First-principles data

The (Al_{Hf}–Ca_{Hf}) defect complex in monoclinic HfO2 (P21/c) was studied in PBE0, where its association energy for Al_{Hf}^{-} + Ca_{Hf}^{2-} → (Al_{Hf}-Ca_{Hf})^{3-} (positive = bound) equals -0.03 eV. The (N_{As}–Si_{As}) defect complex in zinc-blende GaAs was studied in HSE06, where its association energy for N_{As}^{0} + Si_{As}^{-} → (N_{As}-Si_{As})^{-} (positive = bound) equals 0.02 eV.